First-principles data

r2SCAN+D4 gives β-brass (CuZn) (space group Pm-3m) a formation energy from the elements of -0.11 eV per atom. Experiment gives it a formation enthalpy of -23.45 kJ/mol (β′, 298 K).
PET-OMAD-S (machine-learned potential) predicts that MgCaScIn (space group F-43m) has a lowest zone-center optical phonon frequency (negative if imaginary) of 119.7 cm⁻¹.
PET-OMat-S (machine-learned potential) gives AlNi4 (space group Imma) a mean atomic volume of 11.3 Å³/atom.
r2SCAN shifted to the HSE06 gap predicts that γ-Mo4YbK5O16 has a RI at 589 nm (close to the ab-plane normal) of 1.72, a refractive index n along [010] at λ = 589 nm of 1.73 and a refractive index n at 9° from [100] (λ = 589 nm) of 1.75.
r2SCAN meta-GGA predicts that HgMg2As2 (space group I41/acd) has a formation energy from the elements of -0.43 eV per atom.
r2SCAN and r2SCAN+rVV10 gives AsO2 (space group Pnma) an ωLO,max of 967 cm⁻¹.
PBEsol+SOC gives the neutral Cs_{i} defect in CrMgCs2H6 (space group P-3m1) (30-atom supercell) a net magnetic moment of the simulation cell (spin only) of 5.001 μ_B, a maximum site-projected spin moment of 1.680 μ_B and a largest orbital moment magnitude on any atom of 0.009 μ_B.
DFT (PBEsol) predicts that Zn4Cd2S3Se3 (space group P3m1) (biaxial ε∥ = +1%, (10-10) plane) has a lowest zone-center optical phonon frequency (negative if imaginary) of 27.53 cm⁻¹.
HSE06 hybrid DFT gives SmCeTl2S4 (space group P2/m) (remark: 4f levels left out) a calculated band gap of 2.30 eV.
r2SCAN meta-GGA gives WSb2S (space group C2/m) a color coordinate L* of 73, an a* coordinate in CIELAB color space of 1, a b* of 0.00 and a CIELAB chroma C* of 1.
HSE06 hybrid DFT gives orthorhombic ZnCl2 a calculated band gap of 5.59 eV.
DFT (PBEsol) gives the Ge2Si(100) surface (space group Cmc21) (H-terminated 11.8 Å slab) a calculated band gap of 0.92 eV.
r2SCAN meta-GGA gives MnS2 (space group Pnnm) a net magnetization of 1.00 μ_B/atom.
r2SCAN with HSE06's shift predicts that non-crystalline silicon zirconium aluminum boron oxynitride (Si0.46Zr0.24Al0.19B0.11O1.255N0.396) (remark: a learned potential made the glass) has a calculated Tauc optical gap of 4.128 eV and an index of refraction at 633 nm of 1.825.
r2SCAN+rVV10 predicts that HgLiI3 (space group I-4) has a density ρ of 5.40 g/cm3, an E_hull (compound itself excluded from the hull) of 34 meV/atom and a cohesive energy of 2.06 eV per atom.
r2SCAN meta-GGA gives TiZr2As2 (space group P4/mbm) a color coordinate L* of 73, an a* coordinate in CIELAB color space of 1, a b* of -1 and a CIELAB chroma C* of 2.